formula; symmetry; functional; result
Al3BC; P63/mmc; DFT-r2SCAN; "energy above hull 8 meV/atom; cohesive energy 5.11 eV/atom; density 2.85 g/cm³"
CsU2O4F5; Cmcm; DFT-r2SCAN; "energy above hull 0.0 meV/atom; cohesive energy 5.76 eV/atom; density 5.55 g/cm³; formation energy with spin-orbit coupling -3.494 eV/atom"
InCr(BO3)2; R-3; r2SCAN+U; "energy above hull 0.0 meV/atom; density 4.94 g/cm³"
Hg2CdGeF6; C2/m; r2SCAN+rVV10; "energy above hull 81 meV/atom; cohesive energy 3.26 eV/atom; density 7.03 g/cm³; formation energy with spin-orbit coupling -2.028 eV/atom"